r²SCAN predicts that Ti2Si2AsSe (P4mm, tetragonal) has an unscreened intraband plasma energy of 3.60 eV, a smallest principal value of unscreened ħω_p of 1.99 eV, a lowest plasmon frequency of 19.95 eV, a solar-weighted absorptance of an optically thick sample of 48 %, a VLT (10 nm film) of 19 % and a spectral width of the indefinite-permittivity range of 0.00 eV.

r²SCAN predicts that Ti3Ni2Si4 (C2/m, monoclinic) has an unscreened intraband plasma energy of 2.60 eV, a smallest principal value of unscreened ħω_p of 2.19 eV, a lowest plasmon frequency of 19.19 eV, a solar-weighted absorptance of an optically thick sample of 46 %, a VLT (10 nm film) of 26 % and a spectral width of the indefinite-permittivity range of 0.00 eV.

r²SCAN gives CaNbO3 (R3c, rhombohedral) an unscreened intraband plasma energy of 4.11 eV, a smallest principal value of unscreened ħω_p of 4.06 eV, a lowest plasmon frequency of 2.07 eV, a width Δ(ħω) of the transparency band above the plasmon of 2.80 eV, a negative of the ratio of the real to the imaginary part of the permittivity at 633 nm of 0.66 and a solar-weighted absorptance of an optically thick sample of 50 %.

r²SCAN predicts that Ba2Au3Si (Pmm2, orthorhombic) has an unscreened intraband plasma energy of 3.15 eV, a smallest principal value of unscreened ħω_p of 2.30 eV, a lowest plasmon frequency of 7.86 eV, a negative of the ratio of the real to the imaginary part of the permittivity at 633 nm of 0.25, a solar-weighted absorptance of an optically thick sample of 51 % and a VLT (10 nm film) of 39 %.

r²SCAN gives Cu8Zn2Ga (Immm, orthorhombic) an unscreened intraband plasma energy of 7.76 eV, a smallest principal value of unscreened ħω_p of 7.35 eV, a lowest plasmon frequency of 11.51 eV, a negative of the ratio of the real to the imaginary part of the permittivity at 633 nm of 3.0, a solar-weighted absorptance of an optically thick sample of 18 % and a VLT (10 nm film) of 46 %.

r²SCAN predicts that MgPdAuSn (F-43m) has an unscreened intraband plasma energy of 6.60 eV, a lowest plasmon frequency of 12.96 eV, a negative of the ratio of the real to the imaginary part of the permittivity at 633 nm of 0.05, a solar-weighted absorptance of an optically thick sample of 34 %, a VLT (10 nm film) of 19 % and a mean imaginary dielectric constant ε₂ due to interband transitions at wavelengths of 800 to 2500 nm of 24.

r²SCAN predicts that ScMg14Zr (P4/mmm) has an unscreened intraband plasma energy of 3.67 eV, a smallest principal value of unscreened ħω_p of 3.30 eV, a lowest plasmon frequency of 11.45 eV, a negative of the ratio of the real to the imaginary part of the permittivity at 633 nm of 0.90, a solar-weighted absorptance of an optically thick sample of 28 % and a VLT (10 nm film) of 22 %.

r²SCAN predicts that Y6GeS4 (Cmcm, orthorhombic) has an unscreened intraband plasma energy of 2.23 eV, a smallest principal value of unscreened ħω_p of 1.72 eV, a lowest plasmon frequency of 16.97 eV, a negative of the ratio of the real to the imaginary part of the permittivity at 633 nm of 0.58, a solar-weighted absorptance of an optically thick sample of 46 % and a VLT (10 nm film) of 49 %.

r²SCAN gives BaRh2Sn2 (I4/mmm) an unscreened intraband plasma energy of 3.46 eV, a smallest principal value of unscreened ħω_p of 3.01 eV, a lowest plasmon frequency of 11.52 eV, a solar-weighted absorptance of an optically thick sample of 47 %, a VLT (10 nm film) of 28 % and a spectral width of the indefinite-permittivity range of 0.00 eV.

r²SCAN gives SrIr2In5 (Immm, orthorhombic) an unscreened intraband plasma energy of 4.19 eV, a smallest principal value of unscreened ħω_p of 3.87 eV, a lowest plasmon frequency of 12.14 eV, a negative of the ratio of the real to the imaginary part of the permittivity at 633 nm of 0.18, a solar-weighted absorptance of an optically thick sample of 41 % and a VLT (10 nm film) of 27 %.

r²SCAN predicts that SrMg3Ga2 (Immm) has an unscreened intraband plasma energy of 3.66 eV, a smallest principal value of unscreened ħω_p of 2.82 eV, a lowest plasmon frequency of 11.77 eV, a negative of the ratio of the real to the imaginary part of the permittivity at 633 nm of 0.07, a solar-weighted absorptance of an optically thick sample of 40 % and a VLT (10 nm film) of 17 %.

r²SCAN+rVV10 gives BaAu4Bi2 (I4/mmm, tetragonal) an unscreened intraband plasma energy of 5.61 eV, a lowest plasmon frequency of 10.95 eV, a negative of the ratio of the real to the imaginary part of the permittivity at 633 nm of 0.38, a solar-weighted absorptance of an optically thick sample of 35 %, a VLT (10 nm film) of 28 % and a spectral width of the indefinite-permittivity range of 0.00 eV.

r²SCAN gives ScTa4C4 (I4/m, tetragonal) an unscreened intraband plasma energy of 4.12 eV, a smallest principal value of unscreened ħω_p of 3.13 eV, a lowest plasmon frequency of 21.54 eV, a solar-weighted absorptance of an optically thick sample of 43 %, a VLT (10 nm film) of 23 % and a spectral width of the indefinite-permittivity range of 0.00 eV.

r²SCAN predicts that Y2Rh4Ga5 (Fmmm, orthorhombic) has an unscreened intraband plasma energy of 2.85 eV, a smallest principal value of unscreened ħω_p of 2.40 eV, a lowest plasmon frequency of 15.20 eV, a negative of the ratio of the real to the imaginary part of the permittivity at 633 nm of 0.03, a solar-weighted absorptance of an optically thick sample of 47 % and a VLT (10 nm film) of 30 %.

r²SCAN gives BaAu11Ge (C2/m, monoclinic) an unscreened intraband plasma energy of 4.27 eV, a smallest principal value of unscreened ħω_p of 3.97 eV, a negative of the ratio of the real to the imaginary part of the permittivity at 633 nm of 0.73, a solar-weighted absorptance of an optically thick sample of 32 %, a VLT (10 nm film) of 33 % and a spectral width of the indefinite-permittivity range of 0.00 eV.

r²SCAN predicts that CaTa2Rh3 (P4/mmm, tetragonal) has an unscreened intraband plasma energy of 3.65 eV, a smallest principal value of unscreened ħω_p of 1.79 eV, a lowest plasmon frequency of 12.14 eV, a solar-weighted absorptance of an optically thick sample of 45 %, a VLT (10 nm film) of 27 % and a spectral width of the indefinite-permittivity range of 0.00 eV.

r²SCAN predicts that Zr2CoNi (P-1) has an unscreened intraband plasma energy of 3.80 eV, a smallest principal value of unscreened ħω_p of 3.52 eV, a lowest plasmon frequency of 16.07 eV, a negative of the ratio of the real to the imaginary part of the permittivity at 633 nm of 0.08, a solar-weighted absorptance of an optically thick sample of 39 % and a VLT (10 nm film) of 20 %.

r²SCAN gives Zr3Ru2Pd (P4/mmm) an unscreened intraband plasma energy of 4.56 eV, a smallest principal value of unscreened ħω_p of 4.42 eV, a lowest plasmon frequency of 11.49 eV, a negative of the ratio of the real to the imaginary part of the permittivity at 633 nm of 0.06, a solar-weighted absorptance of an optically thick sample of 42 % and a VLT (10 nm film) of 26 %.

r²SCAN gives CaLa2Au3 (P4/mmm) an unscreened intraband plasma energy of 4.75 eV, a smallest principal value of unscreened ħω_p of 3.93 eV, a lowest plasmon frequency of 11.63 eV, a negative of the ratio of the real to the imaginary part of the permittivity at 633 nm of 0.67, a solar-weighted absorptance of an optically thick sample of 36 % and a VLT (10 nm film) of 44 %.

r²SCAN+rVV10 predicts that La8As3NSe4 (R-3m, rhombohedral) has an unscreened intraband plasma energy of 3.12 eV, a smallest principal value of unscreened ħω_p of 2.96 eV, a lowest plasmon frequency of 1.53 eV, a width Δ(ħω) of the transparency band above the plasmon of 0.00 eV, a solar-weighted absorptance of an optically thick sample of 62 % and a VLT (10 nm film) of 70 %.

r²SCAN predicts that TiAg3Zn12 (P4/mmm) has an unscreened intraband plasma energy of 5.27 eV, a smallest principal value of unscreened ħω_p of 3.10 eV, a lowest plasmon frequency of 12.50 eV, a negative of the ratio of the real to the imaginary part of the permittivity at 633 nm of 0.52, a solar-weighted absorptance of an optically thick sample of 26 % and a VLT (10 nm film) of 13 %.

r²SCAN gives Y5PtIn2 (Pbam, orthorhombic) an unscreened intraband plasma energy of 2.03 eV, a smallest principal value of unscreened ħω_p of 1.51 eV, a lowest plasmon frequency of 12.36 eV, a negative of the ratio of the real to the imaginary part of the permittivity at 633 nm of 0.27, a solar-weighted absorptance of an optically thick sample of 45 % and a VLT (10 nm film) of 35 %.

r²SCAN predicts that Li9Al4 (C2/m, monoclinic) has an unscreened intraband plasma energy of 4.18 eV, a smallest principal value of unscreened ħω_p of 3.46 eV, a lowest plasmon frequency of 11.62 eV, a solar-weighted absorptance of an optically thick sample of 44 %, a VLT (10 nm film) of 27 % and a spectral width of the indefinite-permittivity range of 0.00 eV.

r²SCAN predicts that TiTaRh (Cmcm) has an unscreened intraband plasma energy of 4.36 eV, a smallest principal value of unscreened ħω_p of 3.93 eV, a lowest plasmon frequency of 13.22 eV, a negative of the ratio of the real to the imaginary part of the permittivity at 633 nm of 0.03, a solar-weighted absorptance of an optically thick sample of 38 % and a VLT (10 nm film) of 17 %.